Simulation summary

| crystal | space group | method | remark | result |
|---|---|---|---|---|
| K₃SrF₅ | P4/nmm | DFT (r2SCAN) | - | magnetic moment 0.00 μB/formula unit |
| Ca₄YO₄N | I4/mmm | r²SCAN+rVV10 | - | magnetic moment 0.00 μB/formula unit |
| ScIn₂₈Ga₃O₄₈ | P1̄ | DFT (r2SCAN) | - | net moment 0.00 μB/formula unit |
| YBC | C2/m | r²SCAN+rVV10 | - | net moment m per formula unit 0.00 μB |
| Eu₃InO | Pm3̄m | PBEsol+SOC | other calculations of this phase find no net moment | total magnetic moment 20.89 μB/formula unit |
| Mn₂NiPtSb₂ | R3m | DFT (r2SCAN) | - | magnetic moment per formula unit 8.24 μB |
| AgMg₂InTe₄ | Pc | DFT (r2SCAN) | - | magnetic moment per formula unit 0.00 μB |
| Hg₄HfCl₆ | C2/m | DFT (r2SCAN) | - | total magnetic moment 0.00 μB/formula unit |